Calculated properties

According to WC, BaPdAgZn in R3m has a volume of the unit cell (hexagonal axes) of 287.7 Å³ and a number of atoms in the cell of 12.
According to PET-OMAD-S (machine-learned potential), Sr3InAlSi2 in Imm2 has a volume of the unit cell of 391.8 Å³ and a number of formula units Z of 2.
According to SevenNet-l3i5+D3(BJ) (machine-learned potential), ZrCl4 in P2/c has a cell volume V (Z = 2) of 276.6 Å³.
According to GGA-PBEsol, Mg3Sc6HfTi2 in Cmmm (remark: doubtful: it relaxed to a cell whose proportions differ from the given one's by over 8%) has a volume of the unit cell of 521.7 Å³ and a number of atoms in the cell of 24.